Calculated properties

## In2BiSbS2 (Cm)
rVV10 results
unit cell volume: 365.7 Å³
number of formula units Z: 2

## ScSiO (#166)
vdW-DF2 results
unit cell volume (hexagonal axes): 281.4 Å³
number of formula units Z: 6

## Sr$_{2}$Au$_{3}$Ge (#25)
r2SCAN meta-GGA results
unit cell volume (6 atoms): 150.2 Å³

## ZrSnPt$_{3}$Se$_{10}$ (#156)
r2SCAN+D3(BJ) results
unit cell volume: 342.3 Å³
number of atoms in the cell: 15

## In$_{2}$GaPAs$_{2}$ (#44)
MACE-MPA-0 (machine-learned potential) results
unit cell volume (12 atoms): 319.7 Å³

## La$_{3}$Nb$_{2}$N$_{6}$ (#139)
optB86b-vdW results
unit cell volume: 331.8 Å³
number of atoms in the cell: 22

## NiTe (R-3m)
r2SCAN+rVV10 results
unit cell volume (hexagonal axes, 12 atoms): 252.5 Å³
volume per atom: 21.04 Å³

## NaInTeSe (Fmmm)
r2SCAN+rVV10 results
unit cell volume: 899.5 Å³
number of atoms in the cell: 32

## CsMgSF (#63)
HSE06 hybrid DFT results
unit cell volume: 422.1 Å³
number of formula units Z: 4

## Cs$_{3}$RbH$_{4}$ (#221)
optB88-vdW results
unit cell volume: 246.2 Å³
number of formula units Z: 1
volume per atom: 30.78 Å³

## TiSi$_{2}$O$_{6}$ (#5)
DFT (PBEsol) results
unit cell volume (18 atoms): 243.4 Å³

## TaSi3C4 (P3m1)
DFT (PBEsol) results
unit cell volume: 180.3 Å³
number of atoms in the cell: 16

## In$_{4}$PAs$_{3}$ (#7)
GFN1-xTB (tight binding) results
unit cell volume (16 atoms): 442.5 Å³

## BaSrTi2N4 (I-4)
r2SCAN meta-GGA results
unit cell volume (16 atoms): 261.4 Å³

## cubic strontium chloride
r2SCAN meta-GGA results
unit cell volume (12 atoms): 341.9 Å³

## cubic ferroferric oxide
SevenNet-0 (machine-learned potential) results
unit cell volume (Z = 8): 627.3 Å³

## NaCuNb$_{2}$S$_{4}$ (#166)
BEEF-vdW results
unit cell volume (hexagonal axes, 24 atoms): 439.0 Å³

## Ga$_{3}$AlP$_{2}$As$_{2}$ (#42)
DFT-LDA results
unit cell volume: 671.3 Å³
number of formula units Z: 4

## indium monotelluride (#12)
r2SCAN+rVV10 results
unit cell volume: 257.7 Å³
number of atoms in the cell: 8
volume per atom: 32.21 Å³

## FeCo$_{2}$Ni (#123)
MACE-MPA-0 (machine-learned potential) results
unit cell volume: 45.05 Å³
number of formula units Z: 1
volume per atom: 11.26 Å³

## tantalum nitride (#194)
rev-vdW-DF2 results
unit cell volume (Z = 2): 42.58 Å³

## tantalum carbide (#189)
AM05 results
unit cell volume (Z = 3): 71.08 Å³

## PtNiAl2 (Fm-3m)
r2SCAN meta-GGA results
unit cell volume (Z = 4): 210.6 Å³
volume per atom: 13.16 Å³

## LiZn$_{2}$InSe$_{4}$ (#121)
vdW-DF2 results
unit cell volume: 430.8 Å³
number of formula units Z: 2